Calculated properties

With PET-MAD-S 1.6 (machine-learned potential), we obtain for Cd3Se2Te (P3m1) a unit cell volume of 185.5 Å³ and a number of atoms in the cell of 6.
With DFT-PBEsol, we obtain for 3R-silver indium oxide a unit cell volume (hexagonal axes) of 174.9 Å³, a number of atoms in the cell of 12 and a volume per atom of 14.58 Å³.
Calculations on Zn2SnPbAs2Sb2 (Fmm2) with PET-OMAD-S (machine-learned potential) yield a conventional cell volume of 914.5 Å³ and a number of formula units Z of 4.
With DFT-PBEsol, we obtain for ordered Ge0.2Si0.8C (P3m1) a unit cell volume of 106.4 Å³, a number of atoms in the cell of 10 and a volume per atom of 10.64 Å³.
With DFT-PBE, we obtain for cubic BaMoO3 a volume of the conventional unit cell of 66.85 Å³, a number of atoms in the cell of 5 and a volume per atom of 13.37 Å³.
With DFT-r2SCAN, we obtain for Au3GeS4 (Pmn21) a cell volume V (Z = 2) of 345.0 Å³.
Calculations on LaCoNiP2 (I-4m2) with HSE12 (remark: doubtful: it relaxed to a cell whose proportions differ from the given one's by over 8%) yield a cell volume of 160.5 Å³ and a number of atoms in the cell of 10.
With r2SCAN+rVV10, we obtain for LiPtSb2 (P-3m1) a cell volume V of 84.32 Å³ and a number of formula units Z of 1.
With SevenNet-0+D3(BJ) (machine-learned potential), we obtain for Al4GeSiO10 (Amm2) a conventional cell volume of 309.0 Å³ and a number of formula units Z of 2.
With DFT-HSE06, we obtain for Mg3GeN3 (R-3) a volume of the unit cell (hexagonal axes, Z = 6) of 557.4 Å³ and a volume per atom of 13.27 Å³.
With DFT (LDA), we obtain for TaTiC2 (P4/mmm) a unit cell volume of 41.03 Å³ and a number of formula units Z of 1.
Calculations on PbB2O3F2 (P21) with r2SCAN+rVV10 yield a unit-cell volume of 160.6 Å³ and a number of formula units Z of 2.
Calculations on ordered Cd0.8Mg0.2Se (R-3m) with DFT-r2SCAN yield a cell volume (hexagonal axes) of 675.3 Å³ and a number of atoms in the cell of 30.
With HSE06+D3(BJ), we obtain for HfSnTiSe6 (Cm) a unit-cell volume (18 atoms) of 425.8 Å³.
Calculations on ordered Ga0.5Al0.5N (P3m1) with DFT-r2SCAN yield a conventional cell volume of 43.67 Å³ and a number of atoms in the cell of 4.
With DFT-PBEsol, we obtain for ZnMnGe (P4/nmm) (remark: not the ground state) a volume of the conventional unit cell of 84.46 Å³ and a number of atoms in the cell of 6.
Calculations on Ruddlesden-Popper distrontium titanate with rigid-ion Morse (force field) yield a conventional cell volume (Z = 2) of 193.8 Å³.
With MS1, we obtain for A15 Nb3Sb a volume of the unit cell (8 atoms) of 145.6 Å³.
With DFT-PBEsol, we obtain for K2AgIn3Se6 (C2/c) a conventional cell volume of 2866 Å³ and a number of formula units Z of 8.
With DFT-r2SCAN, we obtain for Ni2InGe (Fm-3m) a unit-cell volume (16 atoms) of 222.2 Å³.
With DFT-PBEsol, we obtain for trilithium phosphide (Li3P) (Pm-3n) a unit cell volume (Z = 2) of 105.1 Å³.
With DFT-r2SCAN, we obtain for NaAgHgSiSeTe3 (P1) a unit cell volume (Z = 1) of 249.2 Å³.
With DFT-r2SCAN, we obtain for La3AlGa4SnO14 (P3) a volume of the unit cell (23 atoms) of 305.3 Å³.
With r2SCANh+SOC, we obtain for In2Ga2AlAs5 (I-4m2) a cell volume V of 495.2 Å³ and a number of formula units Z of 2.